Calculated properties

bismuth zinc titanate (Bi2ZnTiO6) [#107] by r2SCAN+D4 → total magnetic moment 0.00 μB/formula unit
Cr4MnZnTe8 [#216] by r2SCAN+rVV10 → total magnetic moment 17.00 μB/formula unit
potassium pyrosulfate (K2S2O7) [#15] by r2SCAN → total magnetic moment 0.00 μB/formula unit
Cu2CaLi3 [#191] by PBEsol → total magnetic moment 0.00 μB/formula unit
Nb2Ti24O53 [#5] by r2SCAN+U → total magnetic moment 0.00 μB/formula unit
LuPS [#62] by r2SCAN → total magnetic moment 0.00 μB/formula unit
B3 aluminum arsenide by r2SCAN → total magnetic moment 0.00 μB/formula unit
MgZn2-type EuMg2 by HSE06 (remark: other calculations of this phase find no net moment) → total magnetic moment 7.42 μB/formula unit
U2BC2 [#63] by r2SCAN → total magnetic moment 0.00 μB/formula unit
Cu8NiCo3 [#156] by r2SCAN (remark: the magnetic order is undecided) → total magnetic moment 6.13 μB/formula unit
Au7Pd5 [#12] by r2SCAN → total magnetic moment 0.00 μB/formula unit
TcMo2B2 [#127] by r2SCAN → total magnetic moment 0.00 μB/formula unit
L21 SnFeRu2 by r2SCAN+rVV10 → total magnetic moment 4.34 μB/formula unit
MnLiRb2H6 [#164] by HSE06 → total magnetic moment 2.0 μB/formula unit
Tl3RbI4 [#221] by r2SCAN+rVV10 → total magnetic moment 0.00 μB/formula unit
SnCu2PS4F [#2] by r2SCAN+rVV10 → total magnetic moment 0.00 μB/formula unit
TcSi7Se8S7F [#1] by r2SCAN+rVV10 → total magnetic moment 4.00 μB/formula unit
MgSn2B2O6 [#148] by r2SCAN+rVV10 → total magnetic moment 0.00 μB/formula unit
Ba2KTe2 [#129] by r2SCAN (remark: the magnetic order is undecided) → total magnetic moment 0.22 μB/formula unit
PuO [#166] by HSE06 (remark: doubtful: the cells may be in different spin or electronic states, so their differences needn't come from the stated change) → total magnetic moment 0.00 μB/formula unit
TiScS [#129] by r2SCAN → total magnetic moment 0.00 μB/formula unit
InCoAu [#194] by PBE (remark: another spin order may be lower) → total magnetic moment 0.76 μB/formula unit
Gd2HfO5 [Cmcm] by HSE06 → total magnetic moment 0.00 μB/formula unit
MgHf2N3 [Pnma] by r2SCAN → total magnetic moment 0.00 μB/formula unit